Q: What does DFT (PBEsol) give for TiSnO4 [I-4m2]?
A: The volume of the unit cell is 152.3 Å³ and the number of atoms in the cell is 12.

Q: What does optB88-vdW give for B2 CoAl [Pm-3m]?
A: The volume of the unit cell is 23.02 Å³ and the number of formula units Z is 1.

Q: What does DFT (PBE) give for BaCd2Pt [Cmcm]?
A: The volume of the unit cell is 427.7 Å³ and the number of formula units Z is 4.

Q: What does PBE0 give for As2K2Ni [Cmcm]?
A: The volume of the unit cell (Z = 4) is 535.4 Å³.

Q: What does r2SCAN+rVV10 give for ITe3Zr2 [P-3m1]?
A: The volume of the unit cell is 373.2 Å³ and the number of formula units Z is 2.

Task: estimate the r2SCAN-L result for In2Pd [Fm-3m].
Answer: volume of the unit cell (Z = 4) 267.8 Å³

Task: estimate the r2SCAN meta-GGA result for Gd2O3 [P-4m2].
Answer: volume of the unit cell 81.55 Å³ and number of formula units Z 1

Q: What does r2SCAN meta-GGA give for cubic antiperovskite ILi3O?
A: The volume of the unit cell is 70.65 Å³ and the number of formula units Z is 1.

Q: What does HSE06 hybrid DFT give for NNbO2Sr [Ima2]?
A: The volume of the unit cell is 266.9 Å³ and the number of formula units Z is 4.

Task: estimate the SCAN+rVV10 result for Ga2SSe [R3m] (remark: doubtful: it relaxed to a cell whose proportions differ from the given one's by over 8%).
Answer: volume of the unit cell (hexagonal axes) 253.1 Å³ and number of formula units Z 3

Q: What does r2SCAN meta-GGA give for GaLi2Mo4O16Rb3 [I-42d]?
A: The volume of the unit cell is 1663 Å³ and the number of atoms in the cell is 104.

Q: What does r2SCAN+rVV10 give for Al2S5Zr [P3m1]?
A: The volume of the unit cell is 1664 Å³, the number of formula units Z is 10 and the volume per atom is 20.80 Å³.

Task: estimate the optB86b-vdW result for Ge3SSe4Sn2 [Cm].
Answer: volume of the unit cell 484.5 Å³ and number of formula units Z 2

Task: estimate the r2SCAN meta-GGA result for CsLaO2 [P63/mmc].
Answer: volume of the unit cell (Z = 2) 169.1 Å³ and volume per atom 21.14 Å³

Q: What does rev-vdW-DF2 give for Bi2O3 [Fd-3m]?
A: The volume of the unit cell (Z = 16) is 1424 Å³.

Q: What does SevenNet-0 (machine-learned potential) give for CuIr3 [P4/mmm]?
A: The volume of the unit cell is 57.22 Å³ and the number of formula units Z is 1.

Q: What does DFT (PBEsol) give for Li2NaP2Y [P-3m1]?
A: The volume of the unit cell (Z = 1) is 103.2 Å³.

Task: estimate the MACE-MPA-0 (machine-learned potential) result for IrRh4V [Cmmm].
Answer: volume of the unit cell (Z = 2) 168.4 Å³

Q: What does r2SCAN meta-GGA give for Hf2MgPt9 [P4/mmm]?
A: The volume of the unit cell is 189.1 Å³ and the number of formula units Z is 1.

Q: What does DFT-LDA give for O'3-NaNiO2?
A: The volume of the unit cell is 74.23 Å³, the number of formula units Z is 2 and the volume per atom is 9.279 Å³.

Q: What does r2SCAN meta-GGA give for Ca3Nd2Zn7 [Pbcm]?
A: The volume of the unit cell is 1122 Å³, the number of atoms in the cell is 48 and the volume per atom is 23.38 Å³.

Task: estimate the r2SCAN meta-GGA result for As4GaK [Pnma].
Answer: volume of the unit cell 619.0 Å³ and number of atoms in the cell 24

Q: What does DFT (PBEsol) give for cubic SrSnO3 [Pm-3m]?
A: The volume of the unit cell (Z = 1) is 67.13 Å³.

Q: What does r2SCAN+rVV10 give for Ga2BiAs [I-42d]?
A: The volume of the unit cell (16 atoms) is 425.8 Å³ and the volume per atom is 26.61 Å³.